Computed values

Calculations on monoclinic KFeAs2 (Cm, monoclinic) with r2SCAN meta-GGA yield a mass density of 4.19 g/cm³, a cohesive energy E_c of 3.18 eV/atom and a N(E_F) of 0.21 per eV per atom.

Calculations on orthorhombic PtC2O2I2 (Cmce, orthorhombic) with r²SCAN+D4 yield a mass density of 4.31 g/cm³ and an energy above the lowest-energy combination of other phases of 199 meV/atom.

With GGA-PBE, we obtain for hexagonal LaZn3P3 (P63/mmc, hexagonal) a mass density of 4.89 g/cm³, an energy above the lowest-energy combination of other phases of -39 meV/atom and a cohesive energy E_c of 3.21 eV/atom.

With GGA-PBEsol, we obtain for shandite-type Rh3Sn2S2 a mass density of 8.347 g/cm³, a mean NN distance of 2.431 Å, a unit-cell parameter a of 5.628 Å, a unit-cell parameter c of 13.28 Å and a ⟨d⟩ from the Rh site to its 2 NNs of 2.293 Å. In experiments on it, the density is 8.243 g/cm³ (trigonal, X-ray density) and a = 5.627, c = 13.307 Å (trigonal).

Calculations on cubic Ba2CaLaSb3 (P213, cubic) with r²SCAN+rVV10 yield a mass density of 5.33 g/cm³, an energy above the lowest-energy combination of other phases of 53 meV/atom and a cohesive energy E_c of 4.07 eV/atom.

Calculations on tetragonal CaAl2Te4 (I422, tetragonal) with r²SCAN+rVV10 yield a mass density of 4.58 g/cm³, an energy above the lowest-energy combination of other phases of 27 meV/atom and a cohesive energy E_c of 3.72 eV/atom.

Calculations on Rh3CuBe2 (P4/mmm) with r2SCAN meta-GGA yield a mass density of 9.56 g/cm³, an energy above the lowest-energy combination of other phases of 43 meV/atom, a cohesive energy E_c of 5.01 eV/atom and a N(E_F) of 0.91 per eV per atom.

Calculations on umangite (Cu3Se2) with r²SCAN+rVV10 yield a mass density of 6.79 g/cm³, an energy above the lowest-energy combination of other phases of -43 meV/atom, a cohesive energy E_c of 3.74 eV/atom and a N(E_F) of 0.79 per eV per atom. In the lab, it shows a density of 6.604 g/cm³ (umangite, tetragonal, 298 K, natural mineral).

Calculations on rhombohedral Rh2Ge3Te3 (R-3, rhombohedral) with r2SCAN meta-GGA yield a mass density of 7.35 g/cm³, a cohesive energy E_c of 4.05 eV/atom and a N(E_F) of 0.01 per eV per atom.

Calculations on orthorhombic LiSbO3 (Fddd, orthorhombic) with r2SCAN meta-GGA yield a mass density of 5.07 g/cm³, an energy above the lowest-energy combination of other phases of 18 meV/atom and a cohesive energy E_c of 4.36 eV/atom.

With r²SCAN+U, we obtain for orthorhombic Ca3CdCr8O16 (Pmm2, orthorhombic) a mass density of 4.60 g/cm³ and an energy above the lowest-energy combination of other phases of 25 meV/atom.

Calculations on tetragonal BiThO3F (P4/nmm, tetragonal) with r2SCAN meta-GGA yield a mass density of 9.51 g/cm³, an energy above the lowest-energy combination of other phases of 41 meV/atom and a cohesive energy E_c of 5.97 eV/atom.

With r²SCAN+U, we obtain for monoclinic CoPO4·H2O (C2/c, monoclinic) a mass density of 3.29 g/cm³ and an energy above the lowest-energy combination of other phases of 8 meV/atom.

Calculations on hexagonal KSnAs (P63mc, hexagonal) with vdW-DF3-opt2 yield a mass density of 4.12 g/cm³ and an energy above the lowest-energy combination of other phases of -59 meV/atom.

With r2SCAN meta-GGA, we obtain for rhombohedral TlIrSe2 (R-3m, rhombohedral) a mass density of 9.93 g/cm³, an energy above the lowest-energy combination of other phases of 63 meV/atom, a cohesive energy E_c of 3.92 eV/atom and a N(E_F) of 0.17 per eV per atom.

With r²SCAN+U, we obtain for UPuCl8 (I-4) a mass density of 4.92 g/cm³ and an energy above the lowest-energy combination of other phases of 6 meV/atom.

With r2SCAN meta-GGA, we obtain for cubic Li2PtSn (F-43m, cubic) a mass density of 8.67 g/cm³, an energy above the lowest-energy combination of other phases of -57 meV/atom and a N(E_F) of 0.32 per eV per atom.

With r2SCAN meta-GGA, we obtain for calciborite (CaB2O4) (Pccn) a mass density of 2.88 g/cm³, an energy above the lowest-energy combination of other phases of -10 meV/atom and a cohesive energy E_c of 6.62 eV/atom. When it is measured, the density is 2.885 g/cm³ (II, high-pressure form).

Calculations on Ba2TaO3(BO3) (P21) with r2SCAN meta-GGA yield a mass density of 6.26 g/cm³, an energy above the lowest-energy combination of other phases of 13 meV/atom and a cohesive energy E_c of 6.68 eV/atom.

Calculations on hexagonal UW3N6 (P63/mcm, hexagonal) with r2SCAN meta-GGA yield a mass density of 12.12 g/cm³, a cohesive energy E_c of 6.79 eV/atom and a N(E_F) of 0.04 per eV per atom.

With GGA-PBE, we obtain for β-InCl a mass density of 3.98 g/cm³ and a cohesive energy E_c of 2.74 eV/atom. Experimentally, InCl (Cmcm) has a density of 4.07 g/cm³ (α (red, orthorhombic)). Experimentally, InCl (P213) has a cohesive energy of 2.95 eV per atom.

With r2SCAN meta-GGA, we obtain for trigonal MoAlSi (P3212, trigonal) a mass density of 5.90 g/cm³, an energy above the lowest-energy combination of other phases of 16 meV/atom, a cohesive energy E_c of 5.03 eV/atom and a N(E_F) of 0.54 per eV per atom.

Calculations on tetragonal LaCu2B2C (I4/mmm, tetragonal) with r2SCAN meta-GGA yield a mass density of 6.60 g/cm³, an energy above the lowest-energy combination of other phases of 118 meV/atom, a cohesive energy E_c of 5.56 eV/atom and a N(E_F) of 0.33 per eV per atom.

With r2SCAN meta-GGA, we obtain for tetragonal HgFe(SCN)4 (I-4, tetragonal) a mass density of 2.85 g/cm³, an energy above the lowest-energy combination of other phases of 299 meV/atom and a cohesive energy E_c of 4.60 eV/atom.

With GGA-PBE, we obtain for orthorhombic NdTaO4 (Cmcm, orthorhombic) a mass density of 7.42 g/cm³ and an energy above the lowest-energy combination of other phases of 62 meV/atom.

Calculations on tetragonal EuNi2P2 (I4/mmm, tetragonal) with r2SCAN meta-GGA yield a mass density of 7.52 g/cm³, a cohesive energy E_c of 4.62 eV/atom and a N(E_F) of 0.62 per eV per atom. Measurements on EuNi2P2 (I4/mmm) find a density of 7.49 g/cm³ (ThCr2Si2 type, X-ray density, X-ray diffraction).

With GGA-PBEsol, we obtain for Co2Rh2CuB2 (Cmmm) a mass density of 9.72 g/cm³ and a N(E_F) of 1.03 per eV per atom.

Calculations on tetragonal InAl2N3 (I-4m2, tetragonal) with GGA-PBEsol yield a mass density of 4.870 g/cm³, a mean NN distance of 1.947 Å, a unit-cell parameter a of 3.234 Å, a unit-cell parameter c of 13.75 Å and a ⟨d⟩ from the Al site to its 4 NNs of 1.914 Å.

Calculations on monoclinic Nb8AsSe (P21/m, monoclinic) with r2SCAN meta-GGA yield a mass density of 8.18 g/cm³, an energy above the lowest-energy combination of other phases of 36 meV/atom, a cohesive energy E_c of 6.04 eV/atom and a N(E_F) of 0.67 per eV per atom.

With r2SCAN meta-GGA, we obtain for tetragonal KLaCo4P4 (P4/mmm, tetragonal) (no spin) a mass density of 5.36 g/cm³, a cohesive energy E_c of 4.49 eV/atom and a N(E_F) of 0.632 per eV per atom.

With r2SCAN meta-GGA, we obtain for tetragonal Ba2Ni3P3H (P4/mmm, tetragonal) a mass density of 5.46 g/cm³, an energy above the lowest-energy combination of other phases of 32 meV/atom, a cohesive energy E_c of 4.22 eV/atom and a N(E_F) of 0.56 per eV per atom.

With GGA-PBEsol, we obtain for LaPt2Cd2 (I4/mmm) a mass density of 11.75 g/cm³ and a N(E_F) of 0.46 per eV per atom.